In3Al2GaP6 in C2/m, no. 12; PET-OMat-S (machine-learned potential); lowest optical phonon frequency at Γ (imaginary shown as negative) 53.06 cm-1
Cu2HgSiTe3S in Cm, no. 8, P on the Si site (P_Si); r2SCAN+rVV10 with HSE06 band edges; (+/0) charge transition level above the VBM 0.70 eV; (+/0) charge transition level below the CBM 0.09 eV
Li4CuZn2Ge2C6 in P-3m1, no. 164; r²SCAN; enthalpy of formation -0.14 eV/atom
HfZrO4 in Pc, no. 7, Sc on the Hf site adjacent to Si on the Hf site (Sc_Hf–Si_Hf), alloy with ordered site occupancy; PBE0 (remark: some electrons of Sc_Hf–Si_Hf(-2) may be the host's own; some electrons of Sc_Hf–Si_Hf(-3) may be the host's own); (2-/3-) charge transition level above the VBM 5.56 eV
La(OH)Se in P21/m; r²SCAN; energy above the ground-state hull 0.0 meV per atom; cohesion energy 5.13 eV/atom; theoretical density 4.93 g cm⁻³
monoclinic HfO2, La on the Hf site adjacent to S on the O site (La_Hf–S_O); r²SCAN (remark: the host may rearrange around La_Hf–S_O(+3); a level of La_Hf–S_O may be missing); metastable (4+/3+) charge transition level above the VBM -0.13 eV; metastable (3+/2+) charge transition level above the VBM 1.31 eV
Li3BaGe2 in C2/m, no. 12; r²SCAN; magnetic moment 0.00 μ_B/atom
Mn3CrTe8 in R-3m, no. 166; r2SCAN+rVV10; nearest-neighbour Mn–Te distance 2.69 Å; nearest-neighbour Cr–Te distance 2.70 Å
PdCr2Te4 in Fd-3m, no. 227; r2SCAN+rVV10; second-order elastic constant C11 78.2 GPa; second-order elastic constant C12 63.2 GPa; second-order elastic constant C44 18.8 GPa
Sc2HfAu3 in Cmmm; r²SCAN; interband imaginary permittivity ε″ at 0.5 eV 63; interband imaginary permittivity ε″ at 0.75 eV 34; interband imaginary permittivity ε″ at 1 eV 15; interband imaginary permittivity ε″ at 1.25 eV 9.6; interband imaginary permittivity ε″ at 1.5 eV 8.6; interband imaginary permittivity ε″ at 2 eV 6.8
Sc2Pd3Al in P-3m1, no. 164; r²SCAN (remark: metallic, and in good metals electrons carry most of the heat); bulk-to-shear modulus ratio 3.61; longitudinal speed of sound 5.02 km/s; shear sound velocity 2.26 km/s; average sound velocity 2.55 km/s; Debye temperature (ΘD) 297 K; lower limit of lattice thermal conductivity 0.82 W/mK
Cd5S4Se in R3m, +0.5% biaxial strain in the (0001) plane; r²SCAN; strain component in the direction normal to (0001) -0.450 %
TiRuIr2O8 in Imm2, no. 44; r²SCAN; enthalpy of formation -1.55 eV/atom
InSn in P4/mmm, no. 123; r²SCAN; lowest optical phonon frequency at Γ (imaginary shown as negative) -25.94 cm-1
Sr2PuO4 in Pbam, no. 55; r2SCAN+U; energy above the ground-state hull 0.0 meV per atom; theoretical density 7.08 g cm⁻³
MnInVF6 in C2; r2SCAN+U; conduction-band density-of-states effective mass 17 mₑ; effective conduction band density of states (300 K) 1.7e+21 cm^-3; energy difference from the first conduction band to the next with the same spin 1.57 eV; exchange splitting between the conduction band minima of the two spin channels 1.28 eV; hole mass 4.6 mₑ; density of states effective mass of holes 3.8 mₑ
Ti7Co3 in P63mc, no. 186; r²SCAN; spectral extent of optical hyperbolicity 0.00 eV; avg. Im ε_inter for λ from 800 to 2500 nm 55
HgF in I4/mmm, no. 139; r2SCAN0; enthalpy of formation -1.41 eV/atom; vs experiment: formation enthalpy = -1.2576 eV/atom (298 K)
CsPrO2 in P63/mmc, no. 194; r²SCAN; theoretical density 6.13 g cm⁻³; formation energy ΔEcp relative to the most competing phases -70 meV per atom
amorphous Ni69La25P6; r²SCAN (remark: a learned potential made the glass); density (d) 7.709 g cm⁻³; mean coordination number (MCN) 10.9; mean bond length 2.786 Å; formation energy -0.294 eV/atom
BaNi3P7 in Imm2, no. 44, element: Ba; r2SCAN, harmonic; RMS displacement of Ba along one axis at 298 K (r2SCAN) 0.191 Å
YHfIr2 in P4/mmm, no. 123; rev-vdW-DF2; enthalpy of formation -0.92 eV/atom
KSbO2 in C2/c, no. 15, T/K = 300; r²SCAN; upper cut-off frequency enclosing 50% of the integrated spectral thermal conductivity κ(ω) for 100 nm grains 51 cm-1; upper cut-off frequency enclosing 90% of the integrated spectral thermal conductivity κ(ω) for 100 nm grains 370 cm-1
Ta2Rh2GaSb in I-42d, holes; r2SCAN+SOC (remark: The undoped crystal's own electrons and holes change the coefficient by 10 μV/K or more up to 10¹⁹ per cm³ at 900 K, and the second set's often at heavier doping and lower temperature too. Those values, of which some even have their sign reversed, hang on the gap, and on giving electrons and holes the same relaxation time. HSE06 gives these bands a gap of 1.27 eV); peak thermoelectric power factor per relaxation time at 300 K 13 ×10¹⁰ W/(m K² s); peak thermoelectric power factor per relaxation time at 600 K 34 ×10¹⁰ W/(m K² s); peak thermoelectric power factor per relaxation time at 900 K 47 ×10¹⁰ W/(m K² s)
LiBiS2 in R-3m, no. 166, +1.5% equibiaxial strain in (0001), other strain components zero; evGW@r2SCAN; calculated direct gap Eg,dir 2.209 eV
CoAgCu2Al6 in P3m1; PBEsol; density of states within about 0.2 eV of the Fermi energy 0.196 states/eV per atom; G_Hill 75.45 GPa; Young's modulus (Voigt–Reuss–Hill average) 187.2 GPa; single-crystal elastic constant C11 215.3 GPa; single-crystal elastic constant C12 82.71 GPa; single-crystal elastic constant C13 53.29 GPa
Ni7GeO16 in P-3m1, no. 164; r2SCAN+U+rVV10; enthalpy of formation -0.80 eV/atom
Ba2Ni3 in P-3m1, no. 164; MS2 (remark: doubtful: it includes the strain energy of another functional's geometry); enthalpy of formation 0.06 eV/atom
HfTaN2 in Pbcm; r²SCAN; bulk modulus B0 312 GPa
trigonal CaMg2Sb2(10-11) deposited on trigonal SrMg2Bi2(10-11); r2SCAN+rVV10 with HSE06 band edges; valence band offset ΔEv (positive if lower in SrMg2Bi2) -0.586 eV; conduction band offset ΔEc (positive if lower in SrMg2Bi2) 0.0239 eV
CoGeON in P4/mmm; r²SCAN; 3d-projected electron count per Co site in the occupied bands 7.5; occupied Co 3d band center relative to the Fermi level -2.23 eV; 4s-projected electron count per Ge site in the occupied bands 1.2; occupied Ge 4s band center relative to the Fermi level -7.36 eV; 4p-projected electron count per Ge site in the occupied bands 1.2; occupied Ge 4p band center relative to the Fermi level -6.66 eV
cubic AlP(110) covered by cubic TbHg(110); r2SCAN+rVV10; shortest interfacial contact distance 2.88 Å; interface dipole Δ -0.940 eV